Computed values

CuIrHf in #63
functional: DFT (r2SCAN)
unit cell volume (Z = 8): 370.6 Å³

Ba2SiO4 in #139
functional: DFT (r2SCAN)
unit cell volume: 195.6 Å³
number of formula units Z: 2

CdZn4S5 in I-4m2
functional: DFT (LDA)
unit cell volume: 394.8 Å³
number of formula units Z: 2

Ga5MoSc2 in #107
functional: DFT (r2SCAN)
unit cell volume (16 atoms): 265.6 Å³